CaAuAs (P63/mmc)
functional: HSE06 with spin-orbit coupling
band gap by HSE06 with spin-orbit coupling: 0.00 eV

Sn2BaSb2 (R-3m)
functional: HSE06 with spin-orbit coupling
band gap by HSE06 with spin-orbit coupling: 0.00 eV
inversion energy by HSE06 (negative if inverted): 0.00 eV
topological band gap by HSE06: 0.00 eV